Calculated properties

AgCu(BF4)2 (P-3m1) by DFT (r2SCAN) -> V/N 13.2 Å³ per atom
ordered Zr0.5Ti0.5Te2 (C2/m), at a pressure of 1 GPa by HSE06+D3(BJ) -> V/N 25.6 Å³ per atom
Li3Lu3ZnAg2 (P-6) by DFT (r2SCAN) -> V/N 20.6 Å³ per atom
ordered Cd0.5Zn0.5As2 (P2_1/c) by r²SCAN+rVV10 -> V/N 24.9 Å³ per atom